Al2CuCo [P-6m2] / EAM (force field) (remark: doubtful: it relaxed to a cell whose proportions differ from the given one's by over 8%) / volume of the conventional unit cell (4 atoms): 55.86 Å³
Ga16Co15U [Fm-3m] / r2SCAN meta-GGA / volume of the conventional unit cell (128 atoms): 1587 Å³ / volume per atom: 12.40 Å³
Ga6Fe4Mn2Ti [Immm] / r2SCAN meta-GGA / volume of the conventional unit cell (Z = 2): 358.8 Å³ / volume per atom: 13.80 Å³
TiSrO3 [P4mm] / DFT-LDA (remark: doubtful) / volume of the conventional unit cell: 57.65 Å³ / number of formula units Z: 1 / volume per atom: 11.53 Å³
Fe3V [I4/mmm] / r2SCAN meta-GGA (remark: doubtful) / volume of the conventional unit cell (Z = 2): 97.49 Å³ / volume per atom: 12.19 Å³
CdHg3Se4 [P-43m] / GGA-PBEsol / volume of the conventional unit cell: 230.6 Å³ / number of atoms in the cell: 8 / volume per atom: 28.83 Å³
U4BC3 [C2/m] / r2SCAN meta-GGA / volume of the conventional unit cell (32 atoms): 457.3 Å³ / volume per atom: 14.29 Å³
CSi4 [I4_1/amd] / GFN1-xTB (tight binding) / volume of the conventional unit cell: 342.4 Å³ / number of formula units Z: 4
In3ScS6 [R3] / r2SCAN+rVV10 / volume of the conventional unit cell (hexagonal axes, 30 atoms): 654.6 Å³ / volume per atom: 21.82 Å³
KGeI3 [R3m] / DFT-LDA / volume of the conventional unit cell (hexagonal axes, 15 atoms): 564.8 Å³ / volume per atom: 37.65 Å³
ZnMg4O5 [I4/m] / r2SCAN meta-GGA / volume of the conventional unit cell (20 atoms): 187.6 Å³ / volume per atom: 9.380 Å³
Ti2BaO5 [C2/m] / MACE-MPA-0 (machine-learned potential) / volume of the conventional unit cell (Z = 6): 632.5 Å³ / volume per atom: 13.18 Å³
Si2CGe [P-6m2] / DFT-LDA (remark: doubtful: it relaxed to a cell whose proportions differ from the given one's by over 8%) / volume of the conventional unit cell (4 atoms): 78.86 Å³
Cs2Li2Ni3Mn2O14As2 [P-1] / r2SCAN+U+rVV10 / volume of the conventional unit cell (25 atoms): 330.2 Å³
NiCoFeTi [Pmm2] / MACE-MPA-0 (machine-learned potential) / volume of the conventional unit cell (4 atoms): 49.37 Å³ / volume per atom: 12.34 Å³
Pt3FeLiO8 [R-3m] / r2SCAN meta-GGA / volume of the conventional unit cell (hexagonal axes, 39 atoms): 468.4 Å³ / volume per atom: 12.01 Å³